Computed values

* rhombohedral Bi₂Te₃: optB86b-vdW cell volume V (hexagonal axes) 521.1 Å³, number of atoms in the cell 15
* gallium aluminum phosphide (GaAlP₂) [Pmn2₁]: LDA volume of the unit cell 158.9 Å³, number of formula units Z 2, volume per atom 19.86 Å³
* Cd2AlGaAs2S2 [Pm]: HSE volume of the conventional unit cell 192.1 Å³, number of formula units Z 1
* Pb₄SeTe₃ [P4/mmm]: r²SCAN+rVV10 unit-cell volume 263.4 Å³, number of formula units Z 1
* CuHf3N4 [Pm-3m]: AM05 unit cell volume (Z = 1) 87.97 Å³
* strontium lead fluoride (Sr₃PbF₈) [Pm3̄m]: GGA-PBE cell volume V (Z = 1) 205.1 Å³, volume per atom 17.09 Å³
* sodium lead hafnium selenide (Na₂PbHfSe₄) [P2/m]: PET-OMat-S (machine-learned potential) volume of the conventional unit cell 208.8 Å³, number of formula units Z 1
* calcium palladium fluoride (CaPdF₆) [Fm3̄m]: SevenNet-l3i5 (machine-learned potential) unit-cell volume 585.0 Å³, number of formula units Z 4
* Ni₂In intermetallic [Cmcm]: mBEEF unit-cell volume (Z = 4) 160.7 Å³
* barium niobium tin oxide (Ba₂NbSnO₆) [P4/mmm]: SevenNet-l3i5 (machine-learned potential) volume of the unit cell 147.8 Å³, number of formula units Z 1
* Fe₁₁Ni intermetallic [P6̄m2]: GGA-PBEsol (remark: doubtful) unit cell volume 118.8 Å³, number of atoms in the cell 12
* magnesium zinc sulfide (Mg₅ZnS₆) [R3]: GGA-PBE cell volume V (hexagonal axes) 813.9 Å³, number of formula units Z 3, volume per atom 22.61 Å³
* cubic NiP₂: SCAN unit cell volume (Z = 4) 158.8 Å³
* Cs₂PtC₂H₂ [C2/m]: r²SCAN cell volume V (Z = 2) 306.9 Å³
* C₂CdO₆Zn [R3̄]: r²SCAN unit cell volume (hexagonal axes) 312.4 Å³, number of formula units Z 3, volume per atom 10.41 Å³
* cadmium zirconium oxide (CdZr₃O) [Cmcm]: HSE unit cell volume 362.4 Å³, number of atoms in the cell 20, volume per atom 18.12 Å³